Calculated properties

RaSrAm2O6 in No. 11 was studied in r2SCAN, where its net moment equals 0.0 μB per atom.
GeTiSe3 in R-3 (at 1.5 GPa) was studied in PBEsol+DMFT, where its largest lasting moment of a d shell in the paramagnet equals 0.410 μB, its largest instantaneous moment of a d shell equals 1.554 μB and its mass enhancement of the quasiparticles equals 1.439.
MgBi2 in Cmcm was studied in r2SCAN+rVV10, where its unscreened plasma energy of free electrons equals 5.89 eV, its least unscreened plasma energy over polarisations equals 3.65 eV, its lowest plasmon equals 13.25 eV, its plasmonic quality −ε1/ε2 at 633 nm equals 0.68, its sunlight absorbed by an opaque piece equals 30 % and its daylight through a 10 nm film equals 21 %.
Electrons in Rb4H4Te2O10·10H2O in P-1 was studied in r2SCAN + spin-orbit coupling, where its Seebeck coefficient at 300 K (doping 1e+18 per cm³) equals -468 μV/K, its Seebeck coefficient at 300 K (doping 1e+19 per cm³) equals -273 μV/K, its Seebeck coefficient at 300 K (doping 1e+20 per cm³) equals -108 μV/K and its Seebeck coefficient at 300 K (doping 1e+21 per cm³) equals -23 μV/K.
ordered Mg2.5Zn0.5In4 in No. 82 was studied in r2SCAN, where its interband ε2 (0.5 eV) equals 172, its interband ε2 (0.75 eV) equals 119, its interband ε2 (1 eV) equals 84, its interband ε2 (1.25 eV) equals 62, its interband ε2 (1.5 eV) equals 42 and its interband ε2 (2 eV) equals 22.
Within r2SCAN+U, CaNiPd3O8 in No. 166 is found to have a quadrupole coupling size (Ni) of 2.93 MHz and a highest NQR line (Ni) of 1.46 MHz.
Within r2SCAN, YAgAu in Cmcm is found to have an interband ε2 (3 eV) of 10 and an interband ε2 (5 eV) of 7.1.
Within r2SCAN+U, NiInF6 in No. 2 is found to have a rms displacement along one axis at 0 K (Ni) of 0.038 Å, a rms displacement along one axis at 0 K (In) of 0.036 Å and a rms displacement along one axis at 0 K (F) of 0.063 Å.
Ti3Pd2Si3 in No. 63 was studied in r2SCAN, where its plasma frequency equals 2.68 eV, its rms Fermi velocity equals 2.60 ×10⁵ m/s, its resistivity times mean free path equals 19.3 ×10⁻¹⁶ Ω m², its lowest plasma frequency equals 2.26 eV, its highest plasma frequency equals 3.23 eV and its resistivity times mean free path along best axis equals 14.3 ×10⁻¹⁶ Ω m².
Within r2SCAN, SrNbNiAs2 in I-4m2 is found to have an electrons per atom (filled shells, As 4p) of 4.0 and a band centre from the Fermi level (filled shells, As 4p) of -3.87 eV.
Within r2SCAN+rVV10, Rb2K2CdSb2 in R-3m is found to have an electrons per atom (filled shells, Rb 4p) of 6.0, a band centre from the valence band top (filled shells, Rb 4p) of -11.75 eV, an electrons per atom (filled shells, K 3p) of 6.0, a band centre from the valence band top (filled shells, K 3p) of -14.70 eV, an electrons per atom (filled shells, Cd 4d) of 10 and a band centre from the valence band top (filled shells, Cd 4d) of -8.59 eV.
Li2ScBiTe4 in No. 10 was studied in rev-vdW-DF2, where its hole mass (harmonic mean over directions) equals 0.215 m_e, its shear modulus (Hill average) equals 21.86 GPa, its Young's modulus (Hill average) equals 54.50 GPa, its Poisson's ratio (Hill average) equals 0.247 and its longitudinal speed of sound in a polycrystal equals 3.371 km/s.
Within r2SCAN, Ta6NbIr in No. 65 is found to have a mean Bader basin volume (Ta) of 16.6 Å³, a mean Bader basin volume (Nb) of 16.0 Å³ and a mean Bader basin volume (Ir) of 23.0 Å³.
Within DSH+SOC, La4Sb2S3 in No. 164 is found to have a calculated band gap of 0.6 eV.
Within r2SCAN + spin-orbit coupling, PbO2 in Pnma (remark: The undoped crystal's own electrons and holes change the coefficient by 10 μV/K or more up to 10²¹ per cm³ at 300 K, up to 10²¹ at 600 K and up to 10²¹ at 900 K, and the second set's often at heavier doping and lower temperature too. Those values, of which some even have their sign reversed, hang on the overlap, and on giving electrons and holes the same relaxation time. r2SCAN can close a real gap) is found to have a undoped conductivity over relaxation time (a, 300 K) of 3.6 ×10¹⁸ per Ω m s, a undoped conductivity over relaxation time (a, 600 K) of 6.6 ×10¹⁸ per Ω m s, a undoped conductivity over relaxation time (a, 900 K) of 10 ×10¹⁸ per Ω m s, a undoped conductivity over relaxation time (b, 300 K) of 2.7 ×10¹⁸ per Ω m s, a undoped conductivity over relaxation time (b, 600 K) of 5.9 ×10¹⁸ per Ω m s and a undoped conductivity over relaxation time (b, 900 K) of 10 ×10¹⁸ per Ω m s.
Within r2SCAN, La3Rh7Ge2 in R-3m is found to have a field gradient Vzz (Ge) of -9.16 ×10²¹ V/m², a field gradient's asymmetry (Ge) of 0.00, a quadrupole coupling size (Ge) of 43.4 MHz and a highest NQR line (Ge) of 7.24 MHz.
Within r2SCAN, ZnGa2S4 in No. 111 is found to have a volume of 21 Å³ per atom.
Within r2SCAN, ThZrNbSb in Cmcm is found to have a volume of 25 Å³ per atom.
CuSn2Sb3 in No. 9 was studied in r2SCAN+rVV10, where its states at the Fermi level equals 0.053 per eV per atom.
Within r2SCAN+U+rVV10, VHBr4 in C2/c is found to have a mean spins with what they induce (V) of 2 μB.
AuS in No. 15 was studied in r2SCAN, where its permittivity at 633 nm (ε1) equals 2.9 and its permittivity at 633 nm (ε2) equals 4.7.
the bcc Nb (100)/orthorhombic ScAlN2 (010) [wurtzite (10-10)] interface was studied in r2SCAN+rVV10 with HSE06 band edges (remark: this method failed a lab check: a barrier's change between two metals on one substrate), where its electron barrier equals 1.65 eV and its hole barrier equals 2.56 eV.
Within WC, YZrCu2Ga2 in No. 187 is found to have a density of states within about 0.2 eV of the Fermi level of 0.794 states/eV per atom.
Within r2SCAN, Li2(OH)Cl in No. 62 is found to have an energy of formation of -1.8 eV per atom.